According to DFT-r2SCAN, YNi2In2 [P4/nmm] has a Ni–In nearest-neighbor distance of 2.45 Å and an Y–Ni nearest-neighbor distance of 3.20 Å.